First-principles data

At the DFT-r2SCAN level, BaIrO3 (C2/c) shows a unit cell volume (60 atoms) of 822.0 Å³.
According to DFT-r2SCAN, RbH3 (R3m) has a unit cell volume (hexagonal axes, 12 atoms) of 223.4 Å³ and a volume per atom of 18.62 Å³.
According to DFT-PBE, ZrNbCN (P4/mmm) has a conventional cell volume of 46.94 Å³ and a number of atoms in the cell of 4.
According to SevenNet-0 (machine-learned potential), Sc2AgGeN4 (P-6m2) has a unit cell volume (Z = 1) of 107.3 Å³.
According to DFT-PBEsol, Mn23C6 (Fm-3m) (remark: doubtful) has a volume of the conventional unit cell (Z = 4) of 1075 Å³ and a volume per atom of 9.263 Å³.
At the DFT-r2SCAN level, Li4GdSbO6 (C2) shows a conventional cell volume (Z = 2) of 263.5 Å³.
At the DFT-r2SCAN level, Rb2AuAgS2 (C2/m) shows a unit-cell volume (12 atoms) of 404.3 Å³.
At the DFT-PBEsol level, GeSi3 (Imm2) shows a unit-cell volume of 330.1 Å³, a number of formula units Z of 4 and a volume per atom of 20.63 Å³.
At the DFT-r2SCAN level, W4Tc (I4/mmm) shows a unit cell volume of 156.2 Å³ and a number of atoms in the cell of 10.
According to r²SCAN+D3(BJ)-ATM+SOC, Tl2MgSiS4 (I-42m) has a unit cell volume (16 atoms) of 377.8 Å³.
At the DFT-r2SCAN level, MgBeH4 (I4_1/a) shows a unit cell volume (24 atoms) of 180.7 Å³.
At the SevenNet-0 (machine-learned potential) level, Ti3MoGa2 (P2/m) shows a conventional cell volume of 96.23 Å³, a number of atoms in the cell of 6 and a volume per atom of 16.04 Å³.
According to vdW-DF3-opt1, AlSiO3 (P-31m) has a cell volume of 108.6 Å³ and a number of formula units Z of 2.
At the DFT-PBE level, hexagonal Li3P (P6_3/mmc) shows a unit cell volume of 120.7 Å³ and a number of formula units Z of 2.
According to r²SCAN+rVV10, CuAu-ordered CuAlSe2 (P-4m2) has a conventional cell volume of 85.32 Å³, a number of formula units Z of 1 and a volume per atom of 21.33 Å³.
According to DFT-PBE, Cu2PbNP (P4/mmm) has a unit cell volume of 81.94 Å³ and a number of atoms in the cell of 5.
According to DFT-PBE, Ca6Pr3Cu2Bi9 (P-3) has a unit cell volume (20 atoms) of 648.6 Å³.
According to rigid-ion Morse (force field), ordered SrTi0.5Zr0.5O3 (P4/mmm) has a unit cell volume (10 atoms) of 133.1 Å³ and a volume per atom of 13.31 Å³.
According to B3LYP, Sc2SnO4 (Pnma) has a conventional cell volume (28 atoms) of 370.7 Å³.
At the DFT-HSE06 level, SrTiO3 (R-3c) shows a unit cell volume (hexagonal axes, 30 atoms) of 354.0 Å³.
According to PET-OMAD-S (machine-learned potential), Ti5W4Al (P4/mmm) has a volume of the unit cell (10 atoms) of 156.1 Å³.
According to DFT-r2SCAN, BaAu2Sn2 (I4/mmm) has a cell volume of 265.4 Å³ and a number of formula units Z of 2.
According to DFT-PBEsol, Zr4AuAg (P4/mmm) has a volume of the unit cell (6 atoms) of 123.2 Å³.
At the DFT-r2SCAN level, Ga3P2Sb (Cm) shows a cell volume V (24 atoms) of 550.0 Å³.
According to DFT-PBEsol, InAl4P2As3 (Imm2) has a cell volume of 455.4 Å³, a number of formula units Z of 2 and a volume per atom of 22.77 Å³.
At the r²SCAN+D3(BJ) level, LaPt4Zn (F-43m) shows a unit cell volume (Z = 4) of 435.0 Å³.
At the PET-OMat-S (machine-learned potential) level, Ta2Co2Ag (P4/mbm) shows a cell volume of 149.1 Å³ and a number of atoms in the cell of 10.
According to DFT-PBE, KPrZr2F12 (R-3m) has a unit-cell volume (hexagonal axes, Z = 3) of 1106 Å³.
According to DFT-PBEsol, Tb2MgNi6Al7Si2 (Cmmm) has a cell volume V (Z = 2) of 530.3 Å³.
At the PET-MAD-S 1.6 (machine-learned potential) level, FeB-type TiSi (Pnma) shows a unit cell volume of 118.6 Å³ and a number of atoms in the cell of 8.
At the SevenNet-0 (machine-learned potential) level, Ni3CuIn2 (P3m1) shows a cell volume (Z = 1) of 88.89 Å³.
According to PET-OMAD-S (machine-learned potential), SrIr2In2 (Fmmm) has a unit cell volume of 440.4 Å³, a number of formula units Z of 4 and a volume per atom of 22.02 Å³.